Task: estimate the r²SCAN+rVV10 result for rocksaline MgMoN2.
Answer: cell volume V 76.64 Å³, number of formula units Z 2 and volume per atom 9.580 Å³

Task: estimate the PET-MAD-S 1.6 (machine-learned potential) result for Sr3Hg2Sn2 (Immm) (remark: doubtful: it relaxed to a cell whose proportions differ from the given one's by over 8%).
Answer: cell volume V 457.1 Å³ and number of atoms in the cell 14

Q: What does HSE06 give for CoPdCu4Zn6 (I4/mmm, no. 139)?
A: The cell volume V (24 atoms) is 311.9 Å³.

Q: What does LDA give for Al3PAsSb (Imm2, no. 44)?
A: The cell volume V is 280.8 Å³ and the number of formula units Z is 2.

Q: What does GFN1-xTB (tight binding) give for Bi8Te3 (R-3m, no. 166)?
A: The cell volume V (hexagonal axes, Z = 3) is 1068 Å³ and the volume per atom is 32.38 Å³.

Q: What does rev-vdW-DF2 give for Ge2Ga2Te5 (P-3m1, no. 164)?
A: The cell volume V (9 atoms) is 244.5 Å³.

Task: estimate the HSE06 result for NaAuC2 (P4/mmm).
Answer: cell volume V (Z = 1) 75.13 Å³ and volume per atom 18.78 Å³

Q: What does PET-MAD-S 1.6 (machine-learned potential) give for FrRb2TaTe4 (I-42m, no. 121)?
A: The cell volume V is 735.0 Å³, the number of atoms in the cell is 16 and the volume per atom is 45.94 Å³.

Q: What does PBE give for wurtzite aluminium phosphide?
A: The cell volume V (Z = 2) is 83.48 Å³.

Q: What does PET-MAD-S 1.6+D3(BJ) (machine-learned potential) give for LuGe2NbO8 (I-4, no. 82)?
A: The cell volume V is 247.2 Å³ and the number of formula units Z is 2.

Task: estimate the rVV10 result for LiIn (Fd-3m, no. 227).
Answer: cell volume V 334.9 Å³, number of formula units Z 8 and volume per atom 20.93 Å³

Q: What does HSE06 give for YRu2P2 (I4/mmm, no. 139)?
A: The cell volume V is 153.2 Å³ and the number of formula units Z is 2.

Q: What does PBE give for Mn2SbBi (P-6m2, no. 187)?
A: The cell volume V is 87.27 Å³ and the number of formula units Z is 1.

Q: What does r2SCAN give for SrBe2Si2O7 (Pmn21, no. 31)?
A: The cell volume V (24 atoms) is 255.6 Å³.

Q: What does PBEsol give for HfCuSiAs (P4/nmm, no. 129)?
A: The cell volume V is 123.9 Å³, the number of formula units Z is 2 and the volume per atom is 15.49 Å³.

Task: estimate the MACE-MPA-0 (machine-learned potential) result for K4Se3S (P3m1).
Answer: cell volume V (8 atoms) 279.0 Å³

Task: estimate the LDA result for Mg2NH (R-3m, no. 166).
Answer: cell volume V (hexagonal axes, Z = 3) 127.8 Å³

Q: What does OFR2 give for SrLa2Te2F4 (I4/mmm, no. 139)?
A: The cell volume V (18 atoms) is 369.9 Å³.

Task: estimate the r2SCAN result for Hf3WN6 (Ia-3, no. 206).
Answer: cell volume V 975.2 Å³ and number of formula units Z 8

Task: estimate the LDA result for NaLiTaNbO6 (R3, no. 146).
Answer: cell volume V (hexagonal axes, 30 atoms) 328.2 Å³ and volume per atom 10.94 Å³

Q: What does LDA give for Cd5ZnTe6 (P3m1, no. 156)?
A: The cell volume V is 385.4 Å³ and the number of atoms in the cell is 12.

Q: What does r2SCAN give for Ba2MgN6Ge6O6 (R-3, no. 148)?
A: The cell volume V (hexagonal axes) is 927.1 Å³ and the number of atoms in the cell is 63.

Q: What does r2SCAN give for CoRhSb2 (Pnnm, no. 58)?
A: The cell volume V is 145.4 Å³ and the number of atoms in the cell is 8.

Q: What does PBE+D3(BJ) give for RuSe2 (ruthenium diselenide) (Pnnm, no. 58)?
A: The cell volume V (Z = 2) is 108.8 Å³ and the volume per atom is 18.14 Å³.